First-principles data

[r²SCAN shifted to the HSE06 gap + SOC] ytterbium magnesium nickel hydride (YbMgNiH4) (space group P213): long-wavelength index of refraction = 2.85, optical dielectric constant = 8.10, optical constant n at 589 nm = 4.24, energy at which direct absorption first reaches 1 per micrometre = 2.13 eV, calculated absorption onset relative to the band gap = 0.17 eV, energy at which direct absorption first reaches 10 per micrometre = 2.14 eV